Computed values

Al$_{4}$GeTe (P4/nmm, #129) by Meep, on r2SCAN -> dense-line contrast of the mask 92.9 %, two-pitch best-focus delta of the mask 17.3 nm